formula  space group  case  functional  remark  result
Mg3SnS4  P4/mmm  -  DFT (PBEsol)  -  V/N 19.3 A^3/atom
Ag2Au9Ca  #166  -  r2SCAN meta-GGA  -  orbital-resolved DOS at EF for Ca 3d (eV⁻¹ per Ca atom) 0.25; orbital-resolved DOS at EF for Ag 4d (eV⁻¹ per Ag atom) 0.027; orbital-resolved DOS at EF for Au 5d (eV⁻¹ per Au atom) 0.087
GeLa2MoO8  #82  +2.4% (001) biaxial strain  HSE06 hybrid DFT  -  theoretical energy gap 3.91 eV
MnO12P3Ti2  #167  -  r2SCAN+U  -  electric field gradient Vzz at Mn -3.62 ×10²¹ V/m²; EFG asymmetry parameter η at the Mn site 0.00; abs(CQ) for Mn 28.9 MHz; frequency of the uppermost Mn NQR line 8.66 MHz; electric field gradient Vzz at Ti -4.44 ×10²¹ V/m²; EFG asymmetry parameter η at the Ti site 0.00
Co5Fe2  #2  -  r2SCAN + SOC  -  magnetic anisotropy constant K 0.20 MJ/m³; anisotropy energy E_ani 0.014 meV per magnetic atom; anisotropy field Ba 0.22 T; magnetic hardness parameter κ 0.22; theoretical (BH)_max 354 kJ/m³; net spin magnetization 2.27 T
B3 MgSe  -  +1.2% (001) biaxial strain  r2SCAN meta-GGA  -  lowest q = 0 optical phonon frequency ν_opt (minus sign if imaginary) 267.4 1/cm; average lattice thermal conductivity at 300 K 27.30 W/(m K); phonon thermal conductivity κph in the plane normal to c at 300 K 27.39 W/(m K); lattice contribution to the c-axis thermal conductivity at 300 K 27.12 W/(m K); average lattice thermal conductivity of the isotopically pure crystal at 300 K 30.39 W/(m K)
Ag6O20Te4W3  #15  point defect F_O, frac. coords [0.08, 0.12, 0.95], Wyckoff symbol 8f  r2SCAN with HSE06 band edges  -  ZPL energy for hole capture by the -1 charge state 2.30 eV; structural relaxation energy after a defect of charge -1 captures a hole 0.81 eV; mean phonon energy ħω for hole capture at q = -1 41 meV; ΔEb (classical, nonradiative hole capture, q = -1) 0.68 eV; peak photon energy emitted if hole capture by the -1 charge state is radiative 1.49 eV; photoluminescence linewidth at 300 K for recombination of a valence-band hole with the defect in charge state -1 0.53 eV
Ba4IrSr5  #139  -  r2SCAN meta-GGA  -  DOS near EF (about ±0.4 eV) 1.075 states/eV per atom
Zn2TeO5  C2/c  -  r2SCAN meta-GGA  -  low-frequency dielectric constant 14.8
AuBaFS  #67  point defect V_Au, at the defect's most favorable μ limit  r2SCAN with HSE06 band edges  -  defect formation energy with EF halfway between the VBM and CBM -0.21 eV
MnS6Ta2  #12  temp. 600 K  r2SCAN+rVV10  -  lattice thermal conductivity along the a axis 1.3 W/(m K); phonon thermal conductivity along b 13 W/(m K); phonon thermal conductivity parallel to c 5.2 W/(m K)
MnO4W  #15  -  HSE06 hybrid DFT  -  theoretical energy gap 3.33 eV
CoRhTe4  #10  -  r2SCAN+rVV10  -  mean ε2 over 800–2500 nm (interband only, no Drude term) 24
C16H20MnN8O6  #2  -  r2SCAN+rVV10  -  bulk/shear modulus ratio 2.72; longitudinal speed of sound 4.44 km/s; S-wave velocity VS 2.20 km/s; mean acoustic wave velocity 2.47 km/s; θD 353 K; κL,min 1.1 W/(m K)
HgW8  #139  constrained to the Ta8Hg lattice  mTASK  -  DOS near EF (about ±0.2 eV) 0.718 states/eV per atom
Hf2O7Sc2  #227  -  r2SCAN meta-GGA  without LO-TO splitting  ω_max(Γ) 827 1/cm
a-HfO2–crystalline MoZrN2 interface, with 7 interfacial O atoms per nm²  -  -  r2SCAN with HSE06 band edges  a learned potential made the glass; doubtful  p-type Schottky barrier height 2.854 eV
Al8MnPt2  #71  -  r2SCAN meta-GGA  -  closest Pt–Al contact distance 2.61 angstrom; closest Mn–Al contact distance 2.64 angstrom
As3Pr4Se  #65  (010) surface plane  r2SCAN meta-GGA  -  γ_surf 0.66 J m-2
Co2LaY3  #12  -  r2SCAN meta-GGA  -  Co 3d orbital occupancy per atom 7.9; centroid of the occupied Co 3d PDOS (EF = 0) -1.97 eV
CsInS2  #15  (111) surface plane  r2SCAN meta-GGA  -  γ_surf 0.35 J m-2
Co3NiSe8  #12  -  r2SCAN+rVV10  -  single-layer work function Φ 5.68 eV; layer thickness between outermost atomic planes 2.74 angstrom; d_interlayer (bulk) 5.08 angstrom; minimum interatomic separation between neighbouring layers 3.25 angstrom
GaLa2Ni2  #65  -  r2SCAN meta-GGA  -  density of states at the Fermi energy 0.62 per eV per atom
Si(111) contacted by ErZn12  -  -  r2SCAN meta-GGA  -  interface energy per unit area 0.80 J m-2
AgAuGa2Se4  #82  -  HSE06 hybrid DFT  -  theoretical direct band gap 0.83 eV; theoretical band-gap energy (incl. SOC) 0.77 eV; theoretical smallest same-k valence-to-conduction gap with SOC 0.77 eV
Ac2O2Te  #139  -  r2SCAN meta-GGA  -  energy spacing of the two uppermost valence bands 0.00 eV
2H-Se2W  #194  point defect V_Se  HSE06 hybrid DFT  -  ZPL energy for hole capture by the -1 charge state 1.20 eV; structural relaxation energy after a defect of charge -1 captures a hole 0.13 eV; mean phonon energy ħω for hole capture at q = -1 17 meV; lower-bound estimate of the Huang–Rhys parameter S for hole trapping in charge state -1 7.2; ΔEb (classical, nonradiative hole capture, q = -1) 2.31 eV; peak photon energy emitted if hole capture by the -1 charge state is radiative 1.08 eV
Cs2Sm2ZrS6  C2/m  -  r2SCAN+rVV10  4f levels left out  energy above hull (E_hull) 17 meV atom⁻¹; theoretical density 4.20 g cm⁻³
CaZn3Zr2  #123  -  r2SCAN meta-GGA  -  closest Zr–Zn contact distance 2.83 angstrom; closest Ca–Zn contact distance 3.15 angstrom
CrAu4  I4/m  -  r2SCAN meta-GGA  -  net spin moment 0.00 μB/atom
Pa2S6Sn  #15  -  r2SCAN+rVV10  -  me* 9.40 mₑ
R-3m SnSb2Te4(0001) on Pnma Ca2Ge(100)  -  -  r2SCAN+rVV10  -  ideal work of separation 1.27 J m-2; smallest cross-interface atomic separation 2.69 angstrom; interface dipole 2.15 eV